Calculated properties

r²SCAN predicts that Au₇GeSr₂ (P4̄m2, #115) has an interband ε2 (0.5 eV) of 96, an interband ε2 (0.75 eV) of 56, an interband ε2 (1 eV) of 29, an interband ε2 (1.25 eV) of 25, an interband ε2 (1.5 eV) of 18 and an interband ε2 (2 eV) of 12.